First-principles data

| Compound | Space group | Case | Method | Remark | Result |
|---|---|---|---|---|---|
| Cd3S2Se | P63mc | at a pressure of 2 GPa | GGA-PBEsol | - | V/N 24.9 Å^3/atom |
| hexagonal lanthanum sesquioxide | P-3m1 | - | rVV10 | - | isotropic shear modulus 41.0 GPa; E (polycrystalline average) 110 GPa; isotropic Poisson's ratio 0.342; second-order elastic constant C11 200 GPa; second-order elastic constant C12 120 GPa; second-order elastic constant C13 80.4 GPa |
| Sc3PtGa2AlGe2 | Amm2 | - | r²SCAN | metallic, and in good metals electrons carry most of the heat | Pugh ratio (K/G) 1.81; compressional wave velocity 5.28 km/s; sound velocity v_T (shear mode) 2.98 km/s; average speed of sound 3.32 km/s; Debye temperature θ_D 381 K; glass limit of κ_lat 0.93 W m⁻¹ K⁻¹ |
| 10H-carborundum | P3m1 | - | r²SCAN | signs depend on the cell's orientation | EO coefficient r51 0.28 pm/V; EO coefficient r13 0.27 pm/V; EO coefficient r22 0.00 pm/V |